Simulation summary

* BaGe$_2$P$_2$ (P4$_2$mc, no. 105): r²SCAN band center ε_3p − E$_{VBM}$ of occupied P states -2.40 eV
* ZrVCo (Amm2, no. 38): r²SCAN maximum ρλ over the transport axes 45.4 ×10⁻¹⁶ Ω m²
* ScRh$_4$CuAl$_2$ (P4/mmm, no. 123): r²SCAN d$_{NN}$(Rh–Al) 2.58 Å, d$_{NN}$(Rh–Cu) 2.58 Å, d$_{NN}$(Sc–Rh) 2.65 Å
* CaPt$_2$ (P6$_3$/mmc, no. 194): DFT-LDA density of electronic states g(E) within roughly 0.4 eV on either side of the Fermi level 0.562 states/eV per atom
* KScH$_2$As$_2$O$_8$ (C2/c, no. 15): r²SCAN distance to the convex hull 0.0 meV/atom, E$_{coh}$ per atom 4.63 eV/atom, calculated density 3.13 g cm⁻³
* 2D heterostructure Mo$_{0.75}$W$_{0.25}$Te$_2$/MoTeSe: r²SCAN+rVV10 with HSE06 band edges (remark: this method failed a lab check: barrier for holes) valence band step from Mo$_{0.75}$W$_{0.25}$Te$_2$ to MoTeSe -0.694 eV
* InGa$_2$Sn$_2$ (I4/mmm, no. 139): r²SCAN calculated band gap E$_g$ 0.00 eV
* Ta$_2$CSe$_2$ (R$\bar{3}$m, no. 166): r²SCAN+rVV10 C11 272 GPa, C12 55.1 GPa, C13 21.1 GPa, C33 58.9 GPa, C44 11.4 GPa, C14 -4.3 GPa